Fe5Sn in P4/mmm was studied in AM05, where its near-Fermi-level density of states (DOS, window half-width ≈ 0.2 eV) equals 0.768 states/eV per atom, its spin polarisation in the vicinity of the Fermi level equals -36.84 % and its largest atomic spin magnetic moment equals 2.628 μB. Within HSE06, F$_6$Fr$_2$MoNa in Fm-3m, cubic is found to have a largest sphere-integrated Mo moment magnitude of 1.77 μB. InRbS$_2$ in I4/mcm, tetragonal was studied in r2SCAN+rVV10, where its energy spacing of the two uppermost valence bands equals 0.00 eV. Within HSE06, H$_6$Na$_2$O$_6$Zr in P-3, trigonal is found to have a computed energy band gap of 6.91 eV. BaY2O2 in I4/mmm was studied in r2SCAN+rVV10, where its cohesive energy of the solid equals 5.85 eV atom⁻¹ and its theoretical density equals 4.01 g/cm³. Within r2SCAN with HSE06's shift, amorphous Zn66Zr26Sn8 oxide (remark: a learned potential made the glass) is found to have a real part of the refractive index at 633 nm of 2.055. Within PBE0, Mg on Al's site next to Mg on Al's site in theta-Al2O3 in C2/m is found to have an association energy (> 0 is attractive) for (Mg$_{Al}$-Mg$_{Al}$)$^{1+}$ from Mg$_{Al}^{0}$ + Mg$_{Al}^{1+}$ of 0.32 eV, an association energy (> 0 is attractive) for (Mg$_{Al}$-Mg$_{Al}$)$^{0}$ from Mg$_{Al}^{0}$ + Mg$_{Al}^{0}$ of 0.00 eV, an association energy (> 0 is attractive) for (Mg$_{Al}$-Mg$_{Al}$)$^{1-}$ from Mg$_{Al}^{1-}$ + Mg$_{Al}^{0}$ of -0.14 eV and an association energy (> 0 is attractive) for (Mg$_{Al}$-Mg$_{Al}$)$^{2-}$ from Mg$_{Al}^{1-}$ + Mg$_{Al}^{1-}$ of -0.58 eV. Within r2SCAN+U, Sc2V4O9 in C2/c is found to have a maximum local magnetic moment of 1.52 μB, a J$_s$ of 0.00 T and a FM stabilisation energy against the most favourable competing order of -14.6 meV per magnetic atom. Within r2SCAN, CrRu$_8$ in I4/mmm, tetragonal is found to have a theoretical density of 11.89 g/cm³, a ⟨d$_{NN}$⟩ of 2.644 angstrom, an a of 7.995 angstrom, a unit cell dimension c of 3.761 angstrom and an average nearest-neighbor distance at the 12-coordinate Cr site of 2.649 angstrom. Within PBEsol, GaIr$_7$ in Fm-3m, cubic is found to have a shear modulus of 186 GPa and a modulus of elasticity in tension of 475 GPa. rock-salt PTb was studied in HSE06, where its 300 K conductivity-to-relaxation-time ratio (undoped) equals 67 ×10¹⁸ per Ω m s, its 600 K conductivity-to-relaxation-time ratio (undoped) equals 68 ×10¹⁸ per Ω m s and its 900 K conductivity-to-relaxation-time ratio (undoped) equals 71 ×10¹⁸ per Ω m s. Cs$_3$F$_8$Hf in I-42m, tetragonal was studied in r2SCAN, where its magnetization M equals 0.08 μB/atom. Cu$_2$Zn$_3$ in P-3m1, trigonal was studied in r2SCAN, where its g(E$_F$) equals 0.34 per eV per atom. Within r2SCAN+rVV10, BSeF in P3m1 is found to have an E$_{hull}$ of 29 meV per atom, a cohesive energy of the solid of 4.72 eV atom⁻¹ and a theoretical density of 3.81 g/cm³. C$_{12}$H$_{12}$BrP in C2/m, monoclinic was studied in r2SCAN+rVV10, where its E$_{hull}$ equals 174 meV per atom, its cohesive energy of the solid equals 4.86 eV atom⁻¹ and its theoretical density equals 1.57 g/cm³. AlCa$_3$P$_3$ in Cmce, orthorhombic (300 K) was studied in r2SCAN, where its upper cut-off frequency enclosing 50% of the integrated spectral thermal conductivity κ(ω) equals 53 1/cm and its upper cut-off frequency enclosing 90% of the integrated spectral thermal conductivity κ(ω) equals 149 1/cm.